When hexagonal YbTe in P63/mmc, #194 is calculated with r2SCAN, the conventional cell volume is 126.2 Å³ and the number of atoms in the cell is 4.

We ran PBE+D3(BJ) on LaOBiS2 in P4/nmm and found that its conventional cell volume is 224.6 Å³ and its number of atoms in the cell is 10.